First-principles data

According to r2SCAN+rVV10, BiHgCs₂H [P2₁/m] has an electrons per atom (filled shells, Bi 6p) of 4.4, a band centre from the valence band top (filled shells, Bi 6p) of -0.86 eV, an electrons per atom (filled shells, H 1s) of 1.5 and a band centre from the valence band top (filled shells, H 1s) of -3.55 eV. According to DFT (r2SCAN), Bi₂SnTi₈ [C2/m] has an electrons per atom (filled shells, Bi 6s) of 1.6, a band centre from the Fermi level (filled shells, Bi 6s) of -12.02 eV, an electrons per atom (filled shells, Bi 6p) of 3.8 and a band centre from the Fermi level (filled shells, Bi 6p) of -3.83 eV. According to DFT (r2SCAN), SnAu₆Pd₂ [P4₂/mnm] has an electrons per atom (filled shells, Pd 4d) of 9.4, a band centre from the Fermi level (filled shells, Pd 4d) of -2.77 eV, an electrons per atom (filled shells, Au 5d) of 9.7, a band centre from the Fermi level (filled shells, Au 5d) of -4.42 eV, an electrons per atom (filled shells, Sn 5s) of 1.5 and a band centre from the Fermi level (filled shells, Sn 5s) of -7.98 eV. At the DFT (r2SCAN) level, Mn₂Sc₂GeSiC [Cm] shows an electrons per atom (filled shells, Ge 4p) of 3.3, a band centre from the Fermi level (filled shells, Ge 4p) of -3.50 eV, an electrons per atom (filled shells, Si 3p) of 3.2, a band centre from the Fermi level (filled shells, Si 3p) of -3.51 eV, an electrons per atom (filled shells, C 2p) of 3.4 and a band centre from the Fermi level (filled shells, C 2p) of -3.74 eV. At the DFT (r2SCAN) level, YAg2SbS4 [P2/m] shows an electrons per atom (filled shells, Ag 4d) of 9.9, a band centre from the valence band top (filled shells, Ag 4d) of -3.70 eV, an electrons per atom (filled shells, Y 4d) of 1.8, an electrons per atom (filled shells, Sb 5s) of 1.9, a band centre from the valence band top (filled shells, Sb 5s) of -8.63 eV and an electrons per atom (filled shells, Sb 5p) of 2.3. At the DFT (r2SCAN) level, In₅Ni₂Y [Immm] shows an electrons per atom (filled shells, In 5p) of 2.2 and a band centre from the Fermi level (filled shells, In 5p) of -3.68 eV. According to DFT (r2SCAN), SnInHf₄B₂ [P6̄m2] has an electrons per atom (filled shells, Hf 5d) of 2.9, a band centre from the Fermi level (filled shells, Hf 5d) of -2.01 eV, an electrons per atom (filled shells, In 5s) of 1.2, a band centre from the Fermi level (filled shells, In 5s) of -4.95 eV, an electrons per atom (filled shells, In 5p) of 2.2 and a band centre from the Fermi level (filled shells, In 5p) of -2.03 eV. At the DFT (r2SCAN) level, Sr2CrO5 [C2/m] shows an electrons per atom (filled shells, Cr 3d) of 3.9, a band centre from the valence band top (filled shells, Cr 3d) of -5.54 eV, an electrons per atom (filled shells, O 2p) of 4.9 and a band centre from the valence band top (filled shells, O 2p) of -3.32 eV. According to DFT (r2SCAN), Pd₉FeTa₂ [P4/mmm] has an electrons per atom (filled shells, Ta 5d) of 3.7, a band centre from the Fermi level (filled shells, Ta 5d) of -4.03 eV, an electrons per atom (filled shells, Fe 3d) of 6.4, a band centre from the Fermi level (filled shells, Fe 3d) of -3.71 eV, an electrons per atom (filled shells, Pd 4d) of 9.2 and a band centre from the Fermi level (filled shells, Pd 4d) of -3.93 eV. According to DFT (r2SCAN), Zn₂Ag₆La [P4/mmm] has an electrons per atom (filled shells, Zn 3d) of 10 and a band centre from the Fermi level (filled shells, Zn 3d) of -7.50 eV. At the r2SCAN+rVV10 level, C₁₁H₁₈O₃S₂ [C2] shows an electrons per atom (filled shells, C 2p) of 2.8, a band centre from the valence band top (filled shells, C 2p) of -5.53 eV, an electrons per atom (filled shells, H 1s) of 0.7, a band centre from the valence band top (filled shells, H 1s) of -5.62 eV, an electrons per atom (filled shells, O 2p) of 4.4 and a band centre from the valence band top (filled shells, O 2p) of -4.27 eV. According to r2SCAN+rVV10, Bi₂CsBr₇ [P1̄] has an electrons per atom (filled shells, Cs 5p) of 6.0, a band centre from the valence band top (filled shells, Cs 5p) of -6.65 eV, an electrons per atom (filled shells, Bi 6s) of 2.0, a band centre from the valence band top (filled shells, Bi 6s) of -9.36 eV, an electrons per atom (filled shells, Bi 6p) of 2.0 and an electrons per atom (filled shells, Br 4p) of 5.4.